{"compound": "Ti4PdIn5", "space_group": "#123", "method": "r²SCAN", "net spin moment [μB per atom]": 0.0}
{"compound": "junction between GeSn (9.375% Sn) and Ge, pseudomorphic on Si0.21875Ge0.78125(110)", "method": "HSE06 + spin-orbit coupling", "E_c(Ge) - E_c(Ge0.90625Sn0.09375) [eV]": 0.174, "E_v(Ge0.90625Sn0.09375) - E_v(Ge) [eV]": 0.214, "theoretical band gap of Ge0.90625Sn0.09375 [eV]": 0.265, "theoretical band gap of Ge [eV]": 0.654}
{"compound": "Ba4LaBi3O12", "space_group": "Im-3m", "method": "r²SCAN", "bare plasma frequency ω_pl [eV]": 1.74, "rms band velocity at the Fermi level [×10⁵ m/s]": 3.38, "product of resistivity and mean free path [×10⁻¹⁶ Ω m²]": 56.3}
{"compound": "SrMgCu2Cd2", "space_group": "#164", "method": "PET-OMAD-S (machine-learned potential)", "E_f [eV atom⁻¹]": -0.1}